| Compound | Space group | Theory | Remark | Result |
|---|---|---|---|---|
| Au3CuTi4 | Pmm2, No. 25 | DFT-PBEsol | - | volume of the conventional unit cell 125.5 Å³; number of atoms in the cell 8 |
| Br6CrKSc | C2/c, No. 15 | r2SCAN+U+rVV10 | - | unit cell volume (36 atoms) 1144 Å³ |
| Al2PAs | P3m1 | PET-MAD-S 1.6 (machine-learned potential) | - | unit-cell volume 86.94 Å³; number of formula units Z 1; volume per atom 21.73 Å³ |
| CoNiPt | Imm2, No. 44 | CHGNet 0.3.0 (machine-learned potential) | - | volume of the conventional unit cell 75.61 Å³; number of atoms in the cell 6 |
| ordered Mg0.5Zn0.5SnO2 | P4mm, No. 99 | rev-vdW-DF2 | - | cell volume (8 atoms) 141.0 Å³; volume per atom 17.63 Å³ |
| SeTe2Zn3 | Immm, No. 71 | PET-OMat-S (machine-learned potential) | - | unit cell volume (12 atoms) 271.6 Å³ |
| Au4Sb | I4/m, No. 87 | DFT-r2SCAN | - | conventional cell volume (10 atoms) 190.3 Å³ |
| InNbV2 | Fm-3m, No. 225 | DFT-PBEsol | - | unit cell volume (Z = 4) 257.9 Å³ |
| Cu2Ta | Immm, No. 71 | PET-OMat-S (machine-learned potential) | doubtful: it relaxed to a cell whose proportions differ from the given one's by over 8% | unit cell volume 84.01 Å³; number of atoms in the cell 6 |
| Al5CoNiRu3 | P4mm, No. 99 | MACE-MPA-0 (machine-learned potential) | - | unit-cell volume (10 atoms) 129.5 Å³ |
| GeSe3Sn | Cmc21, No. 36 | DFT-r2SCAN | - | unit cell volume 602.6 Å³; number of formula units Z 4; volume per atom 30.13 Å³ |
| Al5Cu2Ru3 | P4/mmm, No. 123 | optB88-vdW | - | unit cell volume 135.1 Å³; number of formula units Z 1; volume per atom 13.51 Å³ |
| InScTe2 | R-3m, No. 166 | r2SCAN+rVV10 | - | volume of the conventional unit cell (hexagonal axes) 361.3 Å³; number of formula units Z 3 |
| GeIn2Te | I-42d, No. 122 | r2SCANh | - | cell volume V 519.4 Å³; number of atoms in the cell 16 |
| PaS4Sr2 | Pbam, No. 55 | r2SCAN+rVV10 | - | cell volume 377.2 Å³; number of atoms in the cell 14 |
| Sb | R-3m | r2SCAN+D4 | - | unit cell volume (hexagonal axes, 24 atoms) 779.0 Å³ |
| AuMg2 | Pnma, No. 62 | DFT-r2SCAN | - | cell volume V (Z = 4) 226.4 Å³ |
| AgBiNi2Pd4 | P4/mmm, No. 123 | r2SCAN+rVV10 | - | unit cell volume 120.9 Å³; number of formula units Z 1; volume per atom 15.11 Å³ |
| CsRb3Cu2O4 | Amm2 | DFT-r2SCAN | - | volume of the conventional unit cell 470.7 Å³; number of formula units Z 2 |
| CoPt2Cu | P4/mmm | DFT-r2SCAN | - | conventional cell volume 53.58 Å³; number of formula units Z 1 |
| TlOCl (thallium(III) oxychloride) | Pmmn, No. 59 | HSE06+D3(BJ) | - | cell volume (6 atoms) 121.3 Å³ |
| ordered Mg2Zn0.5Hg0.5As2 | P3m1, No. 156 | TPSS | - | unit-cell volume (10 atoms) 211.3 Å³; volume per atom 21.13 Å³ |
| Ga2InN3 | Cm, No. 8 | r2SCAN+rVV10 | - | unit-cell volume 302.9 Å³; number of atoms in the cell 24 |
| AlInMgS2Se2 | C2, No. 5 | r2SCAN+D4 | - | unit cell volume (Z = 2) 354.5 Å³ |
| NbBr5 (niobium(V) bromide) | P-1, No. 2 | rev-vdW-DF2 | - | unit cell volume (12 atoms) 368.4 Å³; volume per atom 30.70 Å³ |
| RhCu2 | Immm | DFT-PBEsol | - | volume of the conventional unit cell (Z = 2) 73.26 Å³; volume per atom 12.21 Å³ |
| MgS6Zn5 | Cm, No. 8 | PET-OMat-S (machine-learned potential) | - | cell volume (24 atoms) 496.5 Å³ |
| AsMo2P | P-6m2, No. 187 | DFT-PBE | - | unit-cell volume 61.70 Å³; number of formula units Z 1 |
| InMn2Te5Ti | P3m1, No. 156 | r2SCAN+rVV10 | - | unit-cell volume (9 atoms) 265.7 Å³ |
| Y2O2Se (yttrium oxyselenide) | I4/mmm, No. 139 | MACE-MPA-0 (machine-learned potential) | - | cell volume 179.3 Å³; number of atoms in the cell 10 |
| SrMg2O3 | Immm | DFT-PBEsol | - | cell volume V (12 atoms) 145.9 Å³ |
| h-BN | P63/mmc | r2SCAN+rVV10 | - | volume of the unit cell (Z = 2) 35.04 Å³ |